Simulation summary

[r²SCAN+rVV10] Bi₂MgO₅ [Pbca]: unit cell volume = 866.6 Å³, number of formula units Z = 8
[SevenNet-0 (machine-learned potential)] La₂O₆RuTi [P4/mmm]: unit cell volume = 125.4 Å³, number of formula units Z = 1
[r²SCAN+SOC] Br₄In₂NaRb [P2/m]: cell volume = 284.5 Å³, number of formula units Z = 1, volume per atom = 35.57 Å³
[rVV10] Cs2CO3 [P21/c]: unit cell volume = 497.0 Å³, number of formula units Z = 4
[r²SCAN+U] Cr₃O₈Ra₂Y [P4/mmm]: unit cell volume = 182.4 Å³, number of atoms in the cell = 14, volume per atom = 13.03 Å³
[DFT-LDA] AgBiBr₆Li₂ [R3]: conventional cell volume (hexagonal axes) = 755.8 Å³, number of atoms in the cell = 30, volume per atom = 25.19 Å³
[BEEF-vdW] AsC₂HgNb₄ [P-6m2]: conventional cell volume = 122.4 Å³, number of atoms in the cell = 8
[PET-OMat-S (machine-learned potential)] Li [Fm-3m]: unit-cell volume (4 atoms) = 80.33 Å³
[r²SCAN] Ag4Cu4O7 [I-4m2]: unit cell volume (Z = 2) = 377.1 Å³
[PET-MAD-S 1.6 (machine-learned potential)] AlIn₂Sb₃ [P3m1]: volume of the unit cell = 198.4 Å³, number of formula units Z = 1
[PET-OMat-S (machine-learned potential)] CaCl₄I₂RbV [C2]: conventional cell volume (18 atoms) = 644.6 Å³
[MACE-MPA-0 (machine-learned potential)] Ba₅Ca [Amm2]: cell volume V (Z = 2) = 715.0 Å³
[r²SCAN] AsLi₂Rb [Pmmn]: unit cell volume (Z = 2) = 200.6 Å³, volume per atom = 25.07 Å³
[r²SCAN] La3Au3Sb2AsH3 [R3]: cell volume V (hexagonal axes, 36 atoms) = 731.7 Å³
[r²SCAN] Mg₆O₇₈OsTe₃₅ [P1]: volume of the conventional unit cell (120 atoms) = 1717 Å³
[r²SCAN] CaNSnY₂ [P4/mmm]: unit cell volume (5 atoms) = 111.1 Å³
[r²SCAN+rVV10] CsCl-type LaZn [Pm-3m]: cell volume V (Z = 1) = 52.02 Å³
[r²SCAN] Nd4TeSe5 [I-4]: unit cell volume = 2226 Å³, number of formula units Z = 8
[PBE+U] FeNbO₅Sr [C2/c]: unit cell volume = 464.6 Å³, number of atoms in the cell = 32, volume per atom = 14.52 Å³
[r²SCAN+rVV10] BrSV [P2₁/m]: unit cell volume = 130.4 Å³, number of atoms in the cell = 6
[r²SCAN] SiTe [Cmc21]: cell volume V = 240.0 Å³, number of atoms in the cell = 8
[r²SCAN+rVV10] InSn3Sb [Cm]: cell volume (20 atoms) = 542.2 Å³, volume per atom = 27.11 Å³
[GGA-PBEsol] rutile-type IrO₂: unit cell volume (6 atoms) = 63.06 Å³
[GGA-PBE] Rh4Ga [I4/m]: unit cell volume = 141.0 Å³, number of atoms in the cell = 10